Computed values

When MgZnTe₂ (P3m1) is calculated with LAK, the unit cell volume is 130.0 Å³ and the number of formula units Z is 1. We ran r2SCAN on ErSeF (P4/nmm) and found that its cell volume is 105.6 Å³ and its number of formula units Z is 2. We ran r²SCAN+rVV10 on NaNd₅Se₈ (I4̄) and found that its cell volume is 707.0 Å³ and its number of formula units Z is 2. When SnHgS₂ (P3̄m1) is calculated with PET-OMAD-S (machine-learned potential), the unit-cell volume (4 atoms) is 100.4 Å³. We ran rVV10 on TlInCd₂F₄Cl₂ (I4mm) and found that its unit-cell volume is 433.7 Å³ and its number of atoms in the cell is 20. When BaMgSb (I4/mmm) is calculated with HSE06, the unit cell volume (Z = 4) is 393.4 Å³. When schafarzikite-type NiSb₂O₄ is calculated with r2SCAN, the unit-cell volume (28 atoms) is 420.0 Å³. We ran r2SCAN on Sc₆RuOsAl (Immm) and found that its unit cell volume is 751.7 Å³ and its number of atoms in the cell is 36.